PET-OMat-S (machine-learned potential) gives VRu2HfN4 (P3m1) a volume of 10.5 Å3/atom.
AM05 predicts that ZrAu4Zn3 (P4/mmm) has a volume of 16.3 Å3/atom.
r²SCAN predicts that Mg3CuGa2 (Pnma) has a resistivity × MFP, worst axis of 31.0 ×10⁻¹⁶ Ω m².
GW (G₀W₀@r2SCAN) predicts that AuCl3 (P2_1/c) (-1.5% uniaxial strain parallel to [100]) has a calculated Eg^dir of 3.652 eV.
HSE06 + spin-orbit coupling gives CaAgSb (Pnma) a conductivity-to-relaxation-time ratio (undoped, c direction, 600 K) of 0.17 ×10¹⁸ per Ω m s and a conductivity-to-relaxation-time ratio (undoped, c direction, 900 K) of 0.89 ×10¹⁸ per Ω m s.
r2SCAN+rVV10 gives BaTbAgTe3 (Cmcm) (at 300 kelvin) a cubic-to-harmonic force ratio in percent at classical thermal displacements of 22, a 4ph percentage of the scattering rate of heat-carrying modes of 12 and a percentage of lattice thermal conductivity from wave-like tunnelling of 8.
r2SCAN+U shifted to the HSE06 gap predicts that Sr3NiInO6 (P2_1/c) has a calculated absorption edge offset above Eg of 0.15 eV, a photon energy hν at the 10 per micron onset of direct absorption of 2.61 eV, a direct-transition absorption coefficient α(589 nm) of 0.00 per μm and an ideal solar cell efficiency η (thickness L = 0.5 μm, direct absorption) of 8.7 %.
r2SCAN+rVV10 predicts that Mg5P2Te2 (P-3m1) has a formation energy from the elements of -0.88 eV per atom.
r²SCAN predicts that ordered LaIn0.5Ga0.5O3 (P2_1/c) has a square root of the per-axis mean-square displacement (MSD) of La at 298 K of 0.073 Å, a square root of the per-axis mean-square displacement (MSD) of In at 298 K of 0.062 Å, a square root of the per-axis mean-square displacement (MSD) of Ga at 298 K of 0.063 Å and a square root of the per-axis mean-square displacement (MSD) of O at 298 K of 0.085 Å.
r2SCAN+U and HSE06 gives ZnCo3F8 (C222) a highest polar LO phonon frequency of 512 cm^-1.
r2SCAN with HSE06 band edges predicts that a Pd interstitial (Pd_{i}) in monoclinic HfO2 has a zero-phonon line for hole capture in charge state +1 of 2.93 eV, a lattice relaxation energy for hole capture by the +1 charge state of 1.31 eV, an average vibrational quantum for hole capture by a center of charge +1 of 54 meV, a lower bound on the electron–phonon coupling strength (Huang–Rhys S) for hole capture at defect charge +1 of 24.3, a classical activation barrier to radiationless hole capture at a centre of charge +1 of 0.50 eV and an emission maximum assuming radiative hole capture by a center of charge +1 of 1.63 eV.
r²SCAN gives CaNi4B4 (P4_2/n) a B–B nearest-neighbor distance of 1.73 Å, a shortest Ni–B distance of 1.99 Å and a shortest Ca–B distance of 2.76 Å.
r²SCAN predicts that Ba2Zn2O2TeSe (P3m1) has a largest longitudinal component of the piezoelectric stress tensor in any direction of 0.33 C/m², a maximum longitudinal piezoelectric coefficient d33* of 5.7 pC/N, a maximum shear piezoelectric charge constant of 11.2 pC/N, a magnitude of the piezoelectric charge constant under hydrostatic pressure of 2.2 pC/N, a maximum longitudinal g coefficient of 53.6 mV m/N and a (k_t²)_max of 1.2 %.
r²SCAN predicts that Li3Sc3SnGe2 (P-62m) has a mean net atomic charge of Li from Bader analysis of 0.83 e, a mean net atomic charge of Sc from Bader analysis of 1.50 e, a mean net atomic charge of Sn from Bader analysis of -2.39 e and a mean net atomic charge of Ge from Bader analysis of -2.29 e.
r²SCAN predicts that CaScH5 (C2/c) has an effective electron mass at 10° to the [10−1] direction of 0.84 m_0, an effective electron mass at 5° to the [101] direction of 2.5 m_0 and an electron effective mass along the b axis of 6.6 m_0.
r²SCAN predicts that ordered SrHf0.75Ti0.25O3 (P-1) has a formation energy from the elements of -3.59 eV per atom.